Calculated properties

Q: What does r2SCAN meta-GGA give for HfCoB3 (space group Cmcm)?
A: The orbital-resolved DOS at E_F for Hf 5d (eV⁻¹ per Hf atom) is 0.15, the orbital-resolved DOS at E_F for Co 3d (eV⁻¹ per Co atom) is 0.39 and the orbital-resolved DOS at E_F for B 2p (eV⁻¹ per B atom) is 0.050.

Q: What does r²SCAN+rVV10 give for Li2SrSiTe4 (space group I-42m)?
A: The average volume per atom is 29.6 Å^3/atom.

Q: What does HSE06 hybrid DFT give for the La3YO6(10-11) surface (space group R-3) (terminated by a half layer of Y over O, from the bulk band edges)?
A: The surface EA is -0.71 eV.

Q: What does r²SCAN with HSE06 band edges give for H at an interstitial site in ZnSe?
A: The E(+/−) - E_VBM is 1.63 eV and the E_CBM - E(+/−) is 0.78 eV.

Q: What does BSE on r²SCAN give for IrP3O9 (space group P-1)?
A: The P K-edge linear dichroism is 0.87 Mb and the E_CBM − E_peak for the first P K-edge XANES peak (BSE) is -0.1 eV.

Task: estimate the MACE-MPA-0 (machine-learned potential) result for Ta6O (space group C2/m) (at 10 GPa).
Answer: lowest ω_opt(Γ) (< 0 if imaginary) 92.45 cm-1

Q: What does TM give for η-AuSn4 (space group Ccce) (started as Ccce)?
A: The density of states N(E) averaged over approximately E_F ± 0.2 eV is 0.440 states/eV per atom.

Q: What does r²SCAN+rVV10 give for Y2MnTe4 (space group Fd-3m)?
A: The vibrational contribution to the free energy at 50 K is 20 meV per atom, the vibrational contribution to the free energy at 100 K is 13 meV per atom, the vibrational contribution to the free energy at 200 K is -15 meV per atom, the vibrational contribution to the free energy at 298 K is -54 meV per atom, the vibrational contribution to the free energy at 600 K is -220 meV per atom and the vibrational contribution to the free energy at 1000 K is -499 meV per atom.

Task: estimate the r²SCAN+rVV10 result for KCuInCl5 (space group C2/c).
Answer: energy above hull (E_hull) 24 meV per atom, cohesive energy per atom 3.24 eV per atom and ρ 3.19 g/cc

Q: What does r2SCAN meta-GGA give for Ag2Zn7 (space group Cmcm)?
A: The number of 4d electrons per silver atom in filled states is 9.9, the occupied Ag 4d band center relative to the Fermi level is -5.56 eV, the number of 3d electrons per zinc atom in filled states is 10 and the occupied Zn 3d band center relative to the Fermi level is -7.92 eV.

Task: estimate the r2SCAN meta-GGA result for RuZnGe4 (space group I4/mcm).
Answer: ε′(633 nm) 10 and ε_2 at 633 nm 31

Q: What does r2SCAN meta-GGA give for NbPtBe (space group Pnma)?
A: The computed bandgap is 0.00 eV.

Q: What does r²SCAN+rVV10 give for CsPdCl3 (space group Ibam)?
A: The shear modulus μ is 7.0 GPa, the elastic modulus (E) is 18.5 GPa, the ν is 0.32, the ρ is 3.86 g/cc, the bulk modulus B is 13.5 GPa and the universal anisotropy is 5.3.

Q: What does r²SCAN+rVV10 give for Sr4GeI4 (space group C2/m)?
A: The computed bandgap is 0.64 eV.

Task: estimate the r²SCAN+rVV10 result for C13H12N2O5 (space group P-1).
Answer: electron DOS mass m_de 8.4 mₑ, CB effective density of states at 300 K 6.1e+20 cm^-3, energy separation to the next conduction band 0.14 eV, hole effective mass m_p* 13 mₑ, hole density-of-states effective mass 8.0 mₑ and effective density of states in the valence band at 300 K 5.7e+20 cm^-3

Task: estimate the r²SCAN+rVV10 result for BaAg2BiS4 (space group I-42m).
Answer: number of 4d electrons per silver atom in filled states 9.7, occupied Ag 4d band center relative to the Fermi level -4.27 eV, number of 5p electrons per barium atom in filled states 6.0, occupied Ba 5p band center relative to the Fermi level -12.55 eV, number of 6s electrons per bismuth atom in filled states 2.0 and occupied Bi 6s band center relative to the Fermi level -10.76 eV